{"compound": "HgCd5Te2Se4", "space_group": "C2, monoclinic", "method": "an optimally tuned hybrid (PBE-based)", "tuned SR EXX fraction [%]": 34.6, "quadratic spread of the Wannier function used to tune the functional [Å²]": 3.50}